Computed values

At the SevenNet-l3i5 (machine-learned potential) level, Sr₂Au (I4/mmm, tetragonal) shows a frequency of the lowest Γ-point optical mode (negative values denote imaginary frequencies) of 54.22 1/cm. At the r2SCAN meta-GGA level, Ba₂Mg₃In₅ (P-4m2, tetragonal) shows a formation energy of -0.46 eV per atom. According to r2SCAN meta-GGA, Y₄Ga₂S (C2/m, monoclinic) has a C11 of 82.5 GPa, a C12 of 53.9 GPa, a C13 of 47.5 GPa, a C22 of 115 GPa, a C23 of 46.3 GPa and a C33 of 134 GPa. At the r2SCAN meta-GGA level, La₂CuPtO₆ (P2₁/c, monoclinic) (remark: elastically unstable) shows a C44 of 69.3 GPa, a C55 of 54.1 GPa, a C66 of -28.8 GPa, a C15 of -11.0 GPa, a C25 of 3.2 GPa and a C35 of 7.5 GPa. At the r2SCAN meta-GGA level, La₃Au₈Al₃ (C2/m, monoclinic) shows an interband contribution to ε2 at 0.5 eV of 86, an interband contribution to ε2 at 0.75 eV of 57, an interband contribution to ε2 at 1 eV of 43, an interband contribution to ε2 at 1.25 eV of 31, an interband contribution to ε2 at 1.5 eV of 21 and an interband contribution to ε2 at 2 eV of 15. At the HSE06 hybrid DFT level, Co₄NiCu₅ (P3m1, trigonal) (remark: doubtful: it includes the strain energy of another functional's geometry) shows a formation energy of 0.07 eV per atom. According to r2SCAN with HSE06's shift, amorphous Ti41W24Nb19Zn16 oxide (remark: a learned potential made the glass) has a computed E_Tauc of 3.998 eV and a RI at 633 nm of 2.191. According to r2SCAN+rVV10, GdInI6 (C2) has a hole effective mass parallel to the layers of 2.2 m_e, a mdh* of 1.3 m_e, a NV (300 K) of 3.9e+19 per cm³, a spacing between the uppermost valence band and the next one of like spin of 0.03 eV and a separation of the valence-band edges of the two spin channels of 0.05 eV. According to r2SCAN meta-GGA, AgAlSnS₄ (Imma, orthorhombic) has a bulk modulus B0 of 79 GPa. At the r2SCAN+DMFT at 600 K with no U on the anions level, CaTi₃N₄ (R-3m, rhombohedral) (double counting: following, kelvin: 600, wavelength: 555) shows a band gap in the paramagnetic state (DMFT optics) of 0.0 eV. According to GGA-PBEsol, CaSn2Sb (P4/mmm) (-4.5% biaxial strain in the (001) plane, other dimensions held) (remark: without LO-TO splitting) has a maximum zone-center phonon frequency (no LO-TO splitting) of 221 1/cm. At the r2SCAN meta-GGA level, YNaO2 (C2/m) (remark: without LO-TO splitting) shows a maximum zone-center phonon frequency (no LO-TO splitting) of 486 1/cm.